Task: estimate the SevenNet-l3i5 (machine-learned potential) result for O8Sb2SnSr in C2/m.
Answer: unit cell volume 394.5 Å³ and number of formula units Z 2

Q: What does GGA-PBEsol give for InVC2 in P63mc?
A: The cell volume V is 109.1 Å³ and the number of formula units Z is 2.

Task: estimate the OFR2 result for TaPt3 in Pm-3m.
Answer: volume of the unit cell (4 atoms) 61.97 Å³

Task: estimate the HSE result for NaN3 in Immm.
Answer: unit-cell volume 131.3 Å³, number of formula units Z 2 and volume per atom 16.41 Å³

Task: estimate the MACE-MPA-0 (machine-learned potential) result for MoP2 in C2/m.
Answer: unit cell volume (12 atoms) 177.7 Å³

Task: estimate the r²SCAN result for Hf2O5Sn in P-1.
Answer: unit cell volume 210.6 Å³ and number of atoms in the cell 16

Q: What does SevenNet-0 (machine-learned potential) give for BrCu2I in P3m1?
A: The volume of the conventional unit cell is 102.2 Å³ and the number of formula units Z is 1.

Task: estimate the r²SCAN result for F6PdRu in P312.
Answer: unit cell volume (8 atoms) 101.2 Å³

Q: What does r2SCAN+U give for O4RhV in C2/m?
A: The unit cell volume (48 atoms) is 584.2 Å³.

Task: estimate the r²SCAN result for AgFe2NaS4 in P2_1.
Answer: conventional cell volume (Z = 2) 370.6 Å³

Task: estimate the GGA-PBEsol result for TiP-type HfP.
Answer: unit-cell volume (Z = 4) 140.1 Å³ and volume per atom 17.51 Å³

Q: What does PBEsol+U give for LaCrCl6 in Fm-3m?
A: The unit cell volume is 1037 Å³ and the number of formula units Z is 4.

Task: estimate the r2SCAN+U result for Cu7V6O19 in P-1.
Answer: volume of the unit cell 342.7 Å³ and number of atoms in the cell 32

Q: What does HSE03 give for FeO6V3 in R3?
A: The unit cell volume (hexagonal axes) is 305.2 Å³ and the number of atoms in the cell is 30.

Q: What does HSE give for AlInNi2Pt2Ti2 in P-4m2?
A: The unit cell volume is 116.8 Å³ and the number of formula units Z is 1.

Q: What does PET-MAD-S 1.6+D3(BJ) (machine-learned potential) give for CdCl2Cs2F2 in P4/mmm?
A: The unit-cell volume is 192.5 Å³ and the number of formula units Z is 1.